Formula & Space group & Method & Calculated Eg (one spin channel) [eV] \\
\hline
YTc2O8 & P-3m1 & HSE & 4.25 \\
Ag2MnGaSe4 & I-4 & HSE & 2.65 \\
CrRhO4 & P21/c & HSE & 3.15 \\
Sr2NiCoO6 & I4/mmm & HSE & 1.99 \\